Simulation summary

hexagonal NiCuTa in P6$_3$/mmc
functional: PET-OMat-S (machine-learned potential)
min. optical phonon freq. at Γ (imag. as negative): -63.99 1/cm

monoclinic C$_8$H$_{10}$O$_8$P$_2$U in P2$_1$/c, at 300 kelvin
functional: r2SCAN+rVV10
median free path of the heat carriers: 14 nm
thermal-conductivity-weighted median phonon group velocity: 1.7 km/s
median τ of heat-carrying phonons: 6.7 ps